[r2SCAN] Ag2AlZn2 (C2/c): single-crystal elastic constant C44 = 35.1 GPa, single-crystal elastic constant C55 = 41.6 GPa, single-crystal elastic constant C66 = 51.1 GPa, single-crystal elastic constant C15 = -6.4 GPa, single-crystal elastic constant C25 = -3.3 GPa, single-crystal elastic constant C35 = -6.5 GPa
[r2SCAN] Y4GaAlO (Cmcm): plasma frequency ωp = 1.47 eV, rms electron group velocity at EF = 2.71 ×10⁵ m/s, product of electrical resistivity ρ and carrier mean free path λ = 67.2 ×10⁻¹⁶ Ω m², plasma frequency along the direction where it is lowest = 1.29 eV, plasma frequency along the direction where it is highest = 1.75 eV, ρλ product along the best axis = 50.6 ×10⁻¹⁶ Ω m²
[r2SCAN] Ag3Y7 (P63mc): closest Y–Ag contact distance = 2.95 Å
[r2SCAN] Fr2GeO3 (Cmce), temperature: 300: κL along the highest-κ direction at 300 K (r2SCAN, BTE) = 1.17 W/mK, direction-averaged phonon thermal conductivity of the isotopically pure crystal at 300 K from the Boltzmann transport equation with r2SCAN = 0.70 W/mK, proportion of heat-carrying phonon scattering due to four-phonon interactions in an r2SCAN BTE calculation at 300 K = 14.6 %, Λ50 at 300 K (phonon BTE, r2SCAN) = 2.6 nm, κph,a (300 K, r2SCAN BTE) = 1.17 W/mK, b-axis lattice thermal conductivity at 300 K from the Boltzmann transport equation with r2SCAN = 0.49 W/mK
[r²SCAN+U] Fe2Mo2O7(SeO3)2·H2O (C2/c): shear modulus = 28.5 GPa, Young's modulus = 71.7 GPa, transverse contraction ratio = 0.26, mass density = 4.19 g/cm3, B = 44.4 GPa, universal anisotropy = 1.6 [measured: density = 4.223 g/cm³ (calculated from cell, X-ray diffraction)]
[r2SCAN] Au8SiZn2 (Immm): calculated band gap with SOC = 0.00 eV
[r2SCAN] Be2Mn9Nb6Zr2 (P-6m2): compression modulus = 101 GPa
[r²SCAN with HSE06 band edges] beta-O2Sb, S_{O} center, Wyck. 8f, x/a = 0.19, y/b = 0.45, z/c = 0.68: ZPL position for electron capture by a center of charge +1 = 2.51 eV, relaxation energy for electron capture in charge state +1 = 0.64 eV, mean phonon energy of the q → q − 1 electron-capture transition with q = +1 = 57 meV, Huang–Rhys factor (lower bound) for electron capture in the +1 charge state = 11.3, classical ΔEb for nonradiative electron capture at charge +1 = 1.35 eV, vertical emission energy for radiative electron capture by the +1 state = 1.86 eV
[HSE12+SOC] Mo5Nb2Ta (I4/mmm), ε_biax = -0.5% in the (001) plane: electronic density of states near the Fermi level (within about 0.2 eV) = 0.412 states/eV per atom, ΔE vs. the undeformed cell = 1.298 meV per atom, direction-averaged in-plane stress σip (positive for tension) = -2.598 GPa
[r²SCAN+SOC] Ag2HgSSnTe3 (Cm) (remark: The undoped crystal's own electrons and holes change the coefficient by 10 μV/K or more up to 10¹⁸ per cm³ at 300 K, up to 10¹⁹ at 600 K and up to 10²⁰ at 900 K, and the second set's often at heavier doping and lower temperature too. Those values, of which some even have their sign reversed, hang on the gap, and on giving electrons and holes the same relaxation time. r2SCAN usually makes a gap too narrow. HSE06 gives these bands a gap of 0.43 eV): thermoelectric power of the undoped crystal along its least conducting principal axis at 300 K = -230 μV/K, thermoelectric power of the undoped crystal along its least conducting principal axis at 600 K = -161 μV/K, thermoelectric power of the undoped crystal along its least conducting principal axis at 900 K = -134 μV/K
[r2SCAN] K4O21Te2U5 (P-1): mean Bader basin volume V_Bader of K = 19.8 Å^3, mean Bader basin volume V_Bader of U = 14.4 Å^3, mean Bader basin volume V_Bader of Te = 22.6 Å^3, mean Bader basin volume V_Bader of O = 16.5 Å^3
[r2SCAN] Nd3SbTe2 (Immm): mass density = 6.91 g/cm3, E_hull (compound itself excluded from the hull) = -3 meV per atom, Fermi-level density of states = 0.48 per eV per atom